Simulation summary

Compound & Symmetry & observed & Functional & Remark & ΔHf [eV per atom] \\
\hline
CsCeCdSe3 & Cmcm & - & PBE+D3 & - & -1.31 \\
Ag2MgSnSe4 & I-4 & - & r2SCAN+rVV10 & - & -0.56 \\
In3P2As & C222 & - & OFR2 & doubtful: it includes the strain energy of another functional's geometry & -0.31 \\
LaW2SiGeC & P4mm & - & r2SCAN & - & -0.41 \\
UPtGa & P-62m & - & MACE-MPA-0 (machine-learned potential) & - & -0.63 \\
Y11Mn12C18 & I-43m & - & r2SCAN & - & -0.37 \\
Zr2Pd3PtSi4 & C222 & - & GAM & doubtful: it includes the strain energy of another functional's geometry & -0.83 \\
HfTiInN & P-3m1 & - & r2SCAN+SOC & doubtful: it includes the strain energy of another functional's geometry & -1.16 \\
RbTlNpBr6 & P-31c & - & r2SCAN+rVV10 & - & -1.57 \\
BiSc6Te5 & C2/m & - & r2SCAN+rVV10 & - & -1.21 \\
La9InGe3S21 & R3 & - & r2SCAN & - & -1.89 \\
Sr2AuAl7 & P-4m2 & - & r2SCAN & - & -0.36 \\
Cu2BiBSe4 & Ama2 & - & PBEsol & - & -0.06 \\
Fr2US4 & I4/mmm & - & r2SCAN+rVV10 & - & -1.49 \\
RbCeSn2Br8 & P-1 & - & r2SCAN+U & - & -1.47 \\
LaZn2Ga2 & I4/mmm & - & r2SCAN & - & -0.59 \\
CsLi6NbO6 & R-3m & - & r2SCAN & - & -2.29 \\
Ru3Ni & P-6m2 & - & optB86b-vdW & doubtful: it includes the strain energy of another functional's geometry & 0.07 \\
Mg2SnPBr3 & P-3m1 & - & r2SCAN+rVV10 & - & -1.18 \\
Pu2Al3Ge & R-3m & - & r2SCAN & - & -0.52 \\
Ni6Au2SnPb11 & Pm & - & r2SCAN+rVV10 & - & 0.04 \\
orthorhombic perovskite thulium nickelate & - & - & r2SCAN & - & -2.59 \\
Pt5Au & P4/mmm & - & r2SCAN+rVV10 & - & 0.03 \\
Y3PtZn2 & P4/mmm & - & PBEsol & - & -0.65 \\
Ta3V7Si6 & P-62m & - & r2SCAN & - & -0.63 \\
YScAl2O6 & R-3 & - & PBEsol & - & -3.22 \\
YRhO3 & Pnma & - & HSE06 & - & -2.37 \\
Cu(IO3)2·2H2O & P21/c & - & r2SCAN+rVV10 & - & -0.70 \\
UAgCu4 & F-43m & - & PET-OMat-S (machine-learned potential) & not the ground state & 0.07 \\
Ti2TaNbCu8 & C2/m & - & PET-OMat-S (machine-learned potential) & - & -0.06 \\
YMn2O6 & P-31m & - & HSE06 & - & -2.03 \\
Mg2SiO4 (dimagnesium silicate) & Imma & Mg2SiO4 (Pnma): formation enthalpy -2174 kJ/mol (298 K) & r2SCAN & - & -2.92 \\